Computed values

According to r2SCAN, B2 PbS has a σ_abs/V for a small spherical nanoparticle in water at λ = 400–700 nm of 4.7 μm²/μm³ and a σ_abs/V for a small spherical nanoparticle in water at λ = 700–1350 nm of 1.1 μm²/μm³.
According to r2SCAN, GeInN2Sc4 (P-6m2, hexagonal) has a σ_abs/V for a small spherical nanoparticle in water at λ = 400–700 nm of 21 μm²/μm³ and a σ_abs/V for a small spherical nanoparticle in water at λ = 700–1350 nm of 4.8 μm²/μm³.
At the r2SCAN level, AgSe2 (Pa-3, cubic) shows a σ_abs/V for a small spherical nanoparticle in water at λ = 400–700 nm of 14 μm²/μm³ and a σ_abs/V for a small spherical nanoparticle in water at λ = 700–1350 nm of 24 μm²/μm³.
According to r2SCAN, AgGaPd6 (P4/mmm, tetragonal) has a σ_abs/V for a small spherical nanoparticle in water at λ = 400–700 nm of 20 μm²/μm³ and a σ_abs/V for a small spherical nanoparticle in water at λ = 700–1350 nm of 4.6 μm²/μm³.
At the r2SCAN level, PtSi (P4/nmm) shows a σ_abs/V for a small spherical nanoparticle in water at λ = 400–700 nm of 10 μm²/μm³ and a σ_abs/V for a small spherical nanoparticle in water at λ = 700–1350 nm of 5.8 μm²/μm³.
According to r2SCAN, AgIn2Sr (R-3m, rhombohedral) has a σ_abs/V for a small spherical nanoparticle in water at λ = 400–700 nm of 19 μm²/μm³ and a σ_abs/V for a small spherical nanoparticle in water at λ = 700–1350 nm of 7.6 μm²/μm³.
At the r2SCAN level, Cu3Ga5Sr2 (P-4m2, tetragonal) shows a σ_abs/V for a small spherical nanoparticle in water at λ = 400–700 nm of 16 μm²/μm³ and a σ_abs/V for a small spherical nanoparticle in water at λ = 700–1350 nm of 4.4 μm²/μm³.
At the r2SCAN level, Sc2Au2Ga (P4/mbm) shows a σ_abs/V for a small spherical nanoparticle in water at λ = 400–700 nm of 16 μm²/μm³ and a σ_abs/V for a small spherical nanoparticle in water at λ = 700–1350 nm of 4.3 μm²/μm³.
At the r2SCAN level, Cu2La4Sn5 (C2/m, monoclinic) shows a σ_abs/V for a small spherical nanoparticle in water at λ = 400–700 nm of 15 μm²/μm³ and a σ_abs/V for a small spherical nanoparticle in water at λ = 700–1350 nm of 4.8 μm²/μm³.
According to r²SCAN+rVV10, CaLa2Te3 (P-3m1, trigonal) has a σ_abs/V for a small spherical nanoparticle in water at λ = 400–700 nm of 12 μm²/μm³ and a σ_abs/V for a small spherical nanoparticle in water at λ = 700–1350 nm of 21 μm²/μm³.
At the r2SCAN level, BaCu10Y (Pmmm, orthorhombic) shows a σ_abs/V for a small spherical nanoparticle in water at λ = 400–700 nm of 27 μm²/μm³ and a σ_abs/V for a small spherical nanoparticle in water at λ = 700–1350 nm of 4.1 μm²/μm³.
According to r2SCAN, Pd4CuSn (C2/m) has a σ_abs/V for a small spherical nanoparticle in water at λ = 400–700 nm of 22 μm²/μm³ and a σ_abs/V for a small spherical nanoparticle in water at λ = 700–1350 nm of 5.0 μm²/μm³.
According to r2SCAN, GaNbZn (P4/nmm, tetragonal) has a σ_abs/V for a small spherical nanoparticle in water at λ = 400–700 nm of 11 μm²/μm³ and a σ_abs/V for a small spherical nanoparticle in water at λ = 700–1350 nm of 4.4 μm²/μm³.
At the r2SCAN level, Ag2AuSn4 (C2/m, monoclinic) shows a σ_abs/V for a small spherical nanoparticle in water at λ = 400–700 nm of 12 μm²/μm³ and a σ_abs/V for a small spherical nanoparticle in water at λ = 700–1350 nm of 2.5 μm²/μm³.
At the r2SCAN level, MgMnPt2 (I4/mmm, tetragonal) shows a σ_abs/V for a small spherical nanoparticle in water at λ = 400–700 nm of 14 μm²/μm³ and a σ_abs/V for a small spherical nanoparticle in water at λ = 700–1350 nm of 3.8 μm²/μm³.
At the r2SCAN level, GaNZr2 (P63/mmc, hexagonal) shows a σ_abs/V for a small spherical nanoparticle in water at λ = 400–700 nm of 14 μm²/μm³ and a σ_abs/V for a small spherical nanoparticle in water at λ = 700–1350 nm of 5.1 μm²/μm³.
According to r2SCAN, HfIr4Mg3 (P4/mmm, tetragonal) has a σ_abs/V for a small spherical nanoparticle in water at λ = 400–700 nm of 17 μm²/μm³ and a σ_abs/V for a small spherical nanoparticle in water at λ = 700–1350 nm of 7.4 μm²/μm³.
At the r2SCAN level, Fe4MgSc (F-43m, cubic) shows a σ_abs/V for a small spherical nanoparticle in water at λ = 400–700 nm of 18 μm²/μm³ and a σ_abs/V for a small spherical nanoparticle in water at λ = 700–1350 nm of 4.7 μm²/μm³.
At the r2SCAN level, CuNi4Zn5 (P4/mmm, tetragonal) shows a σ_abs/V for a small spherical nanoparticle in water at λ = 400–700 nm of 25 μm²/μm³ and a σ_abs/V for a small spherical nanoparticle in water at λ = 700–1350 nm of 4.6 μm²/μm³.
At the r2SCAN level, Al12RhY4 (Im-3m, cubic) shows a σ_abs/V for a small spherical nanoparticle in water at λ = 400–700 nm of 12 μm²/μm³ and a σ_abs/V for a small spherical nanoparticle in water at λ = 700–1350 nm of 4.8 μm²/μm³.
At the r2SCAN level, γ-TiH (P42/mmc) shows a σ_abs/V for a small spherical nanoparticle in water at λ = 400–700 nm of 14 μm²/μm³ and a σ_abs/V for a small spherical nanoparticle in water at λ = 700–1350 nm of 5.6 μm²/μm³.
At the r2SCAN level, IrSn3Ge (C2/m) shows a σ_abs/V for a small spherical nanoparticle in water at λ = 400–700 nm of 9.5 μm²/μm³ and a σ_abs/V for a small spherical nanoparticle in water at λ = 700–1350 nm of 3.4 μm²/μm³.
At the r2SCAN level, Cu6PdPt (P4/mmm, tetragonal) shows a σ_abs/V for a small spherical nanoparticle in water at λ = 400–700 nm of 19 μm²/μm³ and a σ_abs/V for a small spherical nanoparticle in water at λ = 700–1350 nm of 4.7 μm²/μm³.
According to r2SCAN, Ag3Ga4Mg4 (C2/m, monoclinic) has a σ_abs/V for a small spherical nanoparticle in water at λ = 400–700 nm of 9.5 μm²/μm³ and a σ_abs/V for a small spherical nanoparticle in water at λ = 700–1350 nm of 2.6 μm²/μm³.
At the r2SCAN level, AuGe2Hf (P4/nmm, tetragonal) shows a σ_abs/V for a small spherical nanoparticle in water at λ = 400–700 nm of 12 μm²/μm³ and a σ_abs/V for a small spherical nanoparticle in water at λ = 700–1350 nm of 4.0 μm²/μm³.
According to r2SCAN, HfZnIn (P-6m2) has a σ_abs/V for a small spherical nanoparticle in water at λ = 400–700 nm of 12 μm²/μm³ and a σ_abs/V for a small spherical nanoparticle in water at λ = 700–1350 nm of 5.1 μm²/μm³.
At the r2SCAN level, AuPt3Sn4Sr2 (P-4m2, tetragonal) shows a σ_abs/V for a small spherical nanoparticle in water at λ = 400–700 nm of 30 μm²/μm³ and a σ_abs/V for a small spherical nanoparticle in water at λ = 700–1350 nm of 5.6 μm²/μm³.
According to r2SCAN, Au2Pd2Zn3 (C2/m, monoclinic) has a σ_abs/V for a small spherical nanoparticle in water at λ = 400–700 nm of 25 μm²/μm³ and a σ_abs/V for a small spherical nanoparticle in water at λ = 700–1350 nm of 3.8 μm²/μm³.
At the r2SCAN level, Au2Ga4Hf3 (C2/m, monoclinic) shows a σ_abs/V for a small spherical nanoparticle in water at λ = 400–700 nm of 12 μm²/μm³ and a σ_abs/V for a small spherical nanoparticle in water at λ = 700–1350 nm of 4.5 μm²/μm³.
According to r2SCAN, NbRh5Si (P4/mmm, tetragonal) has a σ_abs/V for a small spherical nanoparticle in water at λ = 400–700 nm of 7.8 μm²/μm³ and a σ_abs/V for a small spherical nanoparticle in water at λ = 700–1350 nm of 4.7 μm²/μm³.
At the r2SCAN level, Ca3Ge2Zn4 (C2/m, monoclinic) shows a σ_abs/V for a small spherical nanoparticle in water at λ = 400–700 nm of 23 μm²/μm³ and a σ_abs/V for a small spherical nanoparticle in water at λ = 700–1350 nm of 4.5 μm²/μm³.
At the r2SCAN level, CuO6RhSr2 (I4/m, tetragonal) shows a σ_abs/V for a small spherical nanoparticle in water at λ = 400–700 nm of 22 μm²/μm³ and a σ_abs/V for a small spherical nanoparticle in water at λ = 700–1350 nm of 9.1 μm²/μm³.